Q: What does DFT-r2SCAN give for CaLa<sub>2</sub>PdIn<sub>3</sub>Ge<sub>2</sub> [Amm2] (remark: metallic, and in good metals electrons carry most of the heat)?
A: The B/G is 1.71, the longitudinal elastic wave velocity (v<sub>l</sub>) is 4.16 km s⁻¹, the shear-wave speed c<sub>s</sub> is 2.39 km s⁻¹, the mean acoustic wave velocity is 2.65 km s⁻¹, the characteristic Debye temperature Θ is 272 K and the lower limit of lattice thermal conductivity is 0.59 W/m·K.

Q: What does DFT-r2SCAN give for YZrS<sub>3</sub> [Pnma]?
A: The B/G is 2.03, the longitudinal elastic wave velocity (v<sub>l</sub>) is 5.86 km s⁻¹, the shear-wave speed c<sub>s</sub> is 3.19 km s⁻¹, the mean acoustic wave velocity is 3.56 km s⁻¹, the characteristic Debye temperature Θ is 390 K and the lower limit of lattice thermal conductivity is 0.92 W/m·K.

Q: What does DFT-r2SCAN give for TaNbAu2 [Cmm2] (remark: metallic, and in good metals electrons carry most of the heat)?
A: The B/G is 5.43, the longitudinal elastic wave velocity (v<sub>l</sub>) is 3.75 km s⁻¹, the shear-wave speed c<sub>s</sub> is 1.44 km s⁻¹, the mean acoustic wave velocity is 1.64 km s⁻¹, the characteristic Debye temperature Θ is 187 K and the lower limit of lattice thermal conductivity is 0.54 W/m·K.

Q: What does DFT-r2SCAN give for ZrMnSi [Pnma] (remark: metallic, and in good metals electrons carry most of the heat)?
A: The B/G is 1.28, the longitudinal elastic wave velocity (v<sub>l</sub>) is 6.62 km s⁻¹, the shear-wave speed c<sub>s</sub> is 4.09 km s⁻¹, the mean acoustic wave velocity is 4.51 km s⁻¹, the characteristic Debye temperature Θ is 530 K and the lower limit of lattice thermal conductivity is 1.3 W/m·K.